With an optimally tuned hybrid (PBE-based, with a spin-orbit correction), we obtain for defect chalcopyrite cadmium gallium telluride a calculated excess of the least direct gap over the band gap, by the optimally tuned hybrid of 0.00 eV.